First-principles data

| compound | space group | case | method | remark | charge-state transition level (0/+) referenced to the VBM [eV] | charge-state transition level (0/+) under the CBM [eV] |
|---|---|---|---|---|---|---|
| chalcopyrite CuAlSe2 | I-42d | Mg on Cu's site | HSE06 | further charges may be stable | 2.25 | 0.03 |